DFT results

| Formula | Symmetry | Functional | Result |
|---|---|---|---|
| AcBC$_{2}$N$_{2}$ | No. 2 | r²SCAN | unit cell volume (Z = 2) 184.3 Å³ |
| Mg$_{18}$Al$_{11}$ | No. 8 | r²SCAN | unit cell volume 1158 Å³; number of formula units Z 2 |
| RbCuFCl2 | I4/mcm | PET-MAD-S 1.6 (machine-learned potential) | unit cell volume (Z = 4) 423.0 Å³ |
| RhCu$_{2}$ | No. 227 | PET-OMat-S (machine-learned potential) | unit cell volume (24 atoms) 303.1 Å³ |
| Y$_{6}$CoCl$_{10}$ | No. 2 | r2SCAN+rVV10 | unit cell volume (Z = 1) 453.4 Å³; volume per atom 26.67 Å³ |
| CaMgTi4O8 | Amm2 | PBEsol | unit cell volume (Z = 2) 282.2 Å³ |
| MgCu2-type SrAl$_{2}$ | - | PET-OMat-S (machine-learned potential) | unit cell volume (24 atoms) 568.4 Å³; volume per atom 23.68 Å³ |
| Li$_{2}$PtAl | No. 216 | r2SCAN+rVV10 | unit cell volume (16 atoms) 215.5 Å³; volume per atom 13.47 Å³ |
| AgCuZnSiTe4 | Pc | HSE06 | unit cell volume (Z = 2) 455.7 Å³ |
| TiV$_{3}$Pb$_{2}$Ge$_{2}$ | No. 156 | PET-OMat-S (machine-learned potential) | unit cell volume 151.2 Å³; number of formula units Z 1; volume per atom 18.90 Å³ |
| Mg$_{2}$RuAl | No. 99 | r²SCAN | unit cell volume (Z = 1) 68.32 Å³ |
| LaZn3AlTi3O12 | R-3 | r²SCAN | unit cell volume (hexagonal axes) 617.4 Å³; number of atoms in the cell 60; volume per atom 10.29 Å³ |
| BaCuN | C2/c | PBEsol | unit cell volume (36 atoms) 718.2 Å³ |
| AgBi$_{2}$Te$_{4}$ | No. 166 | r²SCAN | unit cell volume (hexagonal axes) 673.9 Å³; number of formula units Z 3 |
| KTl3Te2SeS | P21 | r2SCAN+rVV10 | unit cell volume 486.2 Å³; number of atoms in the cell 16 |
| yavapaiite-type BaMoP$_{2}$O$_{8}$ | - | PBEsol | unit cell volume (24 atoms) 339.9 Å³ |